{"compound": "AlBa2LaTe5", "space_group": "No. 36", "method": "HSE06 hybrid DFT", "theoretical minimum direct band gap [eV]": 1.65, "theoretical band gap in the presence of spin-orbit coupling [eV]": 1.41, "theoretical SOC-corrected minimum direct gap [eV]": 1.41}
{"compound": "RuSb2Te", "space_group": "No. 14", "method": "r2SCAN meta-GGA", "theoretical minimum direct band gap [eV]": 0.34, "experiment": "RuSb2Te (skutterudite, Im-3): band gap = 1.2 eV"}
{"compound": "C10H7F3N2O2", "space_group": "No. 4", "method": "HSE06 hybrid DFT", "theoretical minimum direct band gap [eV]": 3.86, "theoretical band gap in the presence of spin-orbit coupling [eV]": 3.86}
{"compound": "Ba2O6SeSr", "space_group": "No. 225", "method": "HSE06 hybrid DFT", "theoretical minimum direct band gap [eV]": 4.57, "theoretical band gap in the presence of spin-orbit coupling [eV]": 4.56}